[r2SCAN with HSE06 band edges] wurtzite GaN in P63mc, point defect Ni_Ga (remark: further charges may be stable): (0/-) acceptor level above the valence band = 2.11 eV, (0/-) acceptor level below the conduction band = 1.08 eV
[HSE06] Sc2SeS2 in Immm, point defect H_i: (+/-) transition level above the valence band = 1.91 eV, (+/-) transition level below the conduction band = 0.22 eV
[HSE06] CdCu2GeTe2Se2 in C2, point defect Sb_Ge: (+/0) donor level above the valence band = 0.54 eV, (+/0) donor level below the conduction band = 0.24 eV
[HSE06] MgSO4 in Cmcm, Mg vacancy (remark: further charges may be stable): (-/2-) double acceptor level above the valence band = 1.62 eV, (-/2-) double acceptor level below the conduction band = 6.17 eV
[HSE06] AgCaP in P-62m, point defect P_i (remark: further charges may be stable): (0/-) acceptor level above the valence band = 0.02 eV, (0/-) acceptor level below the conduction band = 0.13 eV
[HSE06] orthorhombic Ca2Si, point defect Pr_Ca, 4c site (0.15, 0.25, 0.58) (remark: further charges may be stable; 4f levels left out): (+/0) donor level above the valence band = 0.71 eV, (+/0) donor level below the conduction band = 0.00 eV
[HSE06] luzonite-type In0.25Ga0.75P, point defect P_Ga: (2+/+) double donor level above the valence band = 1.09 eV, (2+/+) double donor level below the conduction band = 0.96 eV, (+/0) donor level above the valence band = 1.21 eV, (+/0) donor level below the conduction band = 0.84 eV, (0/-) acceptor level above the valence band = 1.81 eV, (0/-) acceptor level below the conduction band = 0.24 eV
[PBE0] β-Ga2O3, In_Ga–Li_Ga center (remark: the host may rearrange around In_Ga–Li_Ga(+2); the host may rearrange around In_Ga–Li_Ga(+1)): (2+/+) double donor level above the valence band = 1.00 eV